Q: What does AM05 give for GeTa2C2Sn (I-4m2)?
A: The formation energy is 0.74 eV per atom.

Task: estimate the r²SCAN+rVV10 result for CuSn$_2$O$_3$ (P$\bar{1}$, #2).
Answer: formation energy -1.41 eV per atom

Task: estimate the r²SCAN result for Ba$_3$Er$_2$O$_5$F$_2$ (I4/mmm, #139).
Answer: formation energy -3.64 eV per atom

Task: estimate the r²SCAN result for TiV$_2$Mo$_3$B$_4$ (Amm2, #38).
Answer: formation energy -0.71 eV per atom

Q: What does r²SCAN give for FeNiP (I$\bar{4}$m2, #119)?
A: The formation energy is -0.39 eV per atom.

Task: estimate the r²SCAN result for Cu14ZnGa (Amm2).
Answer: formation energy -0.03 eV per atom

Q: What does r²SCAN give for Nb5Mo4 (I4/mmm)?
A: The formation energy is -0.11 eV per atom.

Q: What does r²SCAN give for Cm2AsS (R-3m)?
A: The formation energy is -1.90 eV per atom.

Experiment gives MoO3 (molybdite, Pnma) a formation enthalpy of -745.2 kJ/mol (298 K).
Task: estimate the r²SCAN result for MoO$_3$ (P6$_3$, #173).
Answer: formation energy -2.06 eV per atom

Task: estimate the MACE-MPA-0 (machine-learned potential) result for BaCaGe$_2$O$_6$ (Fm$\bar{3}$m, #225).
Answer: formation energy -2.23 eV per atom

Task: estimate the r²SCAN result for HoIr$_3$B$_2$ (P6/mmm, #191).
Answer: formation energy -0.77 eV per atom

Q: What does r²SCAN give for TiRuAl$_6$ (P4/mmm, #123)?
A: The formation energy is -0.41 eV per atom.

Task: estimate the GGA-PBEsol result for Ti2Fe2Ni2GaAl (P-4m2).
Answer: formation energy -0.52 eV per atom

Q: What does rVV10 give for C$_{22}$I$_{14}$ (C2/m, #12)?
A: The formation energy is 0.26 eV per atom.

Task: estimate the HSE result for an isolated sheet of Cu$_2$CrS$_4$ (I$\bar{4}$2m, #121) (1 layer thick) (remark: doubtful: it includes the strain energy of another functional's geometry).
Answer: formation energy -0.26 eV per atom

Q: What does r²SCAN give for Ta$_2$W$_4$Mo (R$\bar{3}$m, #166)?
A: The formation energy is -0.13 eV per atom.

Q: What does r²SCAN+rVV10 give for Sc$_2$Ta$_2$W$_3$Re$_2$ (I4/mmm, #139)?
A: The formation energy is -0.18 eV per atom.

Q: What does r²SCAN+rVV10 give for Ac$_3$GeSe$_2$ (Immm, #71)?
A: The formation energy is -1.85 eV per atom.

Task: estimate the r²SCAN+rVV10 result for BiTlSe$_3$ (R3m, #160).
Answer: formation energy -0.31 eV per atom

Q: What does r²SCAN give for KBaTaO$_4$ (I4mm, #107)?
A: The formation energy is -2.98 eV per atom.

Q: What does r²SCAN+rVV10 give for In$_8$As$_7$P (F$\bar{4}$3m, #216)?
A: The formation energy is -0.36 eV per atom.

Task: estimate the r²SCAN+U+rVV10 result for NiMnI$_6$ (C2/m, #12).
Answer: formation energy -0.28 eV per atom

Task: estimate the r²SCAN result for LiBi$_4$Sb$_3$O$_{14}$ (C2/c, #15).
Answer: formation energy -1.55 eV per atom

Task: estimate the DFT-LDA result for Sr$_2$HfSnO$_6$ (I4/m, #87) (remark: doubtful: it includes the strain energy of another functional's geometry).
Answer: formation energy -3.24 eV per atom

Q: What does r²SCAN give for Zr$_3$Ti$_3$N (Fd$\bar{3}$m, #227)?
A: The formation energy is -0.53 eV per atom.

Task: estimate the revPBE+D3 result for KYbSiS4 (P21).
Answer: formation energy -1.36 eV per atom

Task: estimate the r²SCAN+rVV10 result for CsRb$_2$Na$_3$I$_6$ (C2/m, #12).
Answer: formation energy -1.57 eV per atom

Q: What does GGA-PBEsol give for Nb$_3$ZrTi$_2$N$_6$ (P4/mmm, #123)?
A: The formation energy is -1.53 eV per atom.

Task: estimate the RPA@r²SCAN result for LiSiNO (Pmmn, #59) (remark: doubtful: it includes the strain energy of another functional's geometry).
Answer: formation energy -1.80 eV per atom

Task: estimate the vdW-DF-cx result for BaCF (C2/m, #12) (remark: doubtful: it includes the strain energy of another functional's geometry).
Answer: formation energy -1.98 eV per atom

Task: estimate the GGA-PBEsol result for Ca4Sn2Se7S (Pm).
Answer: formation energy -1.31 eV per atom

Q: What does WC give for Mg$_4$TeSe$_3$ (P6$_3$mc, #186) (remark: doubtful: it includes the strain energy of another functional's geometry)?
A: The formation energy is -1.13 eV per atom.